Computed values

Fe3Co4B3 in P6_3mc, (11-20) surface; r2SCAN; surface energy per unit area: 2.7 J m-2
TaV3 in Fm-3m, (3 3 1) surface; r2SCAN; surface energy per unit area: 2.6 J m-2
NiCu in R-3m, (0001) surface, top layer Cu, then Ni; r2SCAN; surface energy per unit area: 1.6 J m-2
W3SeS5 in Cc, (1 0 1) surface; r2SCAN+rVV10; surface energy per unit area: 1.3 J m-2
AlIrTa2O8 in P-42_1m, (1 1 0) surface; r2SCAN; surface energy per unit area: 1.3 J m-2
Zr3Mn2Ni4 in P-1, (-1 1 2) surface; r2SCAN; surface energy per unit area: 2.1 J m-2
Ca11Bi10 in I4/mmm, (0 0 1) surface, top layer a half-occupied layer of Bi, then 4 Ca; r2SCAN+rVV10; surface energy per unit area: 0.8 J m-2
Cd2GeSiAs4 in I-4, (110) surface; r2SCAN+rVV10; surface energy per unit area: 0.7 J m-2